Calculations on V2GaC [R3m] with r2SCAN meta-GGA yield a unit cell volume (hexagonal axes) of 141.0 Å³ and a number of atoms in the cell of 12.
With r2SCAN meta-GGA, we obtain for TiWRuC [P-6m2] a unit cell volume (Z = 2) of 101.0 Å³.
Calculations on AgCu2Al [F-43m] with DFT-LDA yield a cell volume V of 209.0 Å³ and a number of atoms in the cell of 16.
With r2SCAN meta-GGA, we obtain for LaMgAgSi2 [I-4m2] a unit cell volume (10 atoms) of 204.3 Å³.
With DFT (PBEsol), we obtain for Pb2CdS2Se [P-3m1] a unit cell volume (6 atoms) of 146.3 Å³.
Calculations on AuRhTe2 [R-3m] with MACE-MPA-0 (machine-learned potential) yield a unit cell volume (hexagonal axes, 12 atoms) of 328.9 Å³.
Calculations on ordered Zn1.5Mg1.5N2 [P2/m] with PET-OMat-S (machine-learned potential) yield a volume of the unit cell (10 atoms) of 124.4 Å³.
Calculations on NiRh4Ge2 [R-3m] with r2SCAN meta-GGA yield a cell volume (hexagonal axes, Z = 3) of 296.7 Å³.